First-principles data

crystal  symmetry  system  theory  remark  result
interstitial hydrogen impurity at the film-substrate interface of GaAs on Ge(001)  -  areal density 1.55 × 10¹⁴ cm⁻²  HSE06  another sort of site lies lower  energy of an interstitial in bulk Ge relative to the main interface site 0.13 eV; interstitial site energy at the interface, referenced to the main interface site 0.00 eV; relative energy of an interstitial in the bulk of GaAs (main interface site as zero) 0.45 eV
Y2NbVO8  I-4m2  +1% biaxial strain in the (110) plane  r²SCAN  -  atomic volume 14.1 Å^3/atom
Sn₆H₁₂N₃OP  R3m, no. 160  -  r2SCAN+D3(BJ)  -  CBM effective mass 0.77 mₑ
Sn2ClF3  P213  -  r²SCAN  -  phonon free energy at 50 K 33 meV per atom; phonon free energy at 100 K 28 meV per atom; phonon free energy at 200 K 6 meV per atom; phonon free energy at 298 K -26 meV per atom; phonon free energy at 600 K -166 meV per atom; phonon free energy at 1000 K -411 meV per atom
amorphous In2O3  -  Pd on In's site, mean over sites  HSE06  this method missed its lab check; a learned potential made the glass; only 2 of 6 sites gave a value  vertical (Franck–Condon) -3 → -2 transition level above the VBM 2.27 eV; E_C − E_t, vertical transition -3 → -2 -0.21 eV
In5Br3Cl2  C2/m  -  r2SCAN+rVV10  -  average net Bader charge per In atom 0.74 e; average net Bader charge per Br atom -0.71 e; average net Bader charge per Cl atom -0.78 e
Er₂Ru₃Ge₅  Ibam, no. 72  (101) surface plane, terminated by Ru over Ge  r²SCAN  -  half the trace of the surface stress tensor (tensile positive) 2.5 N/m
Sr2Ag4SnGe3  P-4m2  -  r²SCAN  -  absorptive part of the interband relative permittivity at 0.5 eV 65; absorptive part of the interband relative permittivity at 0.75 eV 38; absorptive part of the interband relative permittivity at 1 eV 35; absorptive part of the interband relative permittivity at 1.25 eV 18; absorptive part of the interband relative permittivity at 1.5 eV 10; absorptive part of the interband relative permittivity at 2 eV 6.0